Calculated properties

## Fe2Co in P-3m1, (0001)-plane biaxial strain: +2.4%
r²SCAN results
⟨σ∥⟩ (tension positive): 9.105 GPa